Simulation summary

* Cl₂IK (space group No. 194), (11-20) surface, 7.5 Å film: DFT (r2SCAN) surface electron affinity 3.56 eV
* BaSe₅Ti₂ (space group No. 11): DFT (r2SCAN) density 5.11 g/cm³, energy above competing phases 17 meV/atom, cohesive energy 4.58 eV/atom, states at Fermi level 0.21 per eV per atom